First-principles data

Task: estimate the r2SCAN+rVV10 result for Co2PO4F [I4_1/amd, No. 141].
Answer: largest altermagnetic splitting 0.57 eV, mean altermagnetic splitting 0.104 eV and lead of the best altermagnetic order over the best other 5.4 meV per magnetic atom

Q: What does r2SCAN+rVV10 give for CuCl2 (copper(II) chloride) [C2/c, No. 15]?
A: The largest altermagnetic splitting is 0.15 eV, the mean altermagnetic splitting is 0.022 eV and the lead of the best altermagnetic order over the best other is 2.3 meV per magnetic atom.

Q: What does r2SCAN give for RuNaO2F2 [I4_1md, No. 109]?
A: The largest altermagnetic splitting is 0.88 eV, the mean altermagnetic splitting is 0.151 eV and the lead of the best altermagnetic order over the best other is 177.9 meV per magnetic atom.

Q: What does r2SCAN give for double perovskite ReFeCa2O6?
A: The largest altermagnetic splitting is 0.20 eV, the mean altermagnetic splitting is 0.040 eV and the lead of the best altermagnetic order over the best other is 10.4 meV per magnetic atom.